DFT results

[DFT-r2SCAN] Pd₃Pt₂Si₄ [No. 156], at a pressure of 5 GPa: volume per atom = 15.6 Å3/atom